DFT results

| Compound | Space group | System | Theory | Result |
|---|---|---|---|---|
| Pu2TlK3Se6 | C2/m, no. 12 | - | r2SCAN+rVV10 | Pu spin moment magnitude (with SOC) 4.04 μB; net spin magnetisation including spin-orbit coupling 7.77 μB per formula unit |
| SnZrSr2O6 | C2/m, no. 12 | - | r2SCAN meta-GGA | VRH shear modulus G 81.50 GPa; E_VRH 209.6 GPa; polycrystalline Poisson's ratio ν (Hill average) 0.286; isotropic aggregate V_P 6.803 km/s; aggregate shear-wave velocity V_S 3.724 km/s |
| NaBaTbBr6 | P-31c | - | r2SCAN+rVV10 | electron effective mass for density of states calculations 4.9 m0; effective density of states in the conduction band at 300 K 2.7e+20 cm^-3; spacing of the two lowest CBs 0.00 eV; hole effective mass 4.2 m0; valence-band density-of-states effective mass 9.5 m0; effective valence band density of states (300 K) 7.3e+20 cm^-3 |
| Hf2Zr2S7Se | Cm, no. 8 | at 2 GPa | HSE06 hybrid DFT | average volume per atom 22.7 A^3/atom |